Computed values

Li4BaSb2 [R-3m] by PET-OMAD-S (machine-learned potential) -> cell volume (hexagonal axes) 501.7 Å³, number of atoms in the cell 21, volume per atom 23.89 Å³
Ga3AlAsP3 [Pmm2] by PET-MAD-S 1.6 (machine-learned potential) -> cell volume 167.2 Å³, number of formula units Z 1, volume per atom 20.90 Å³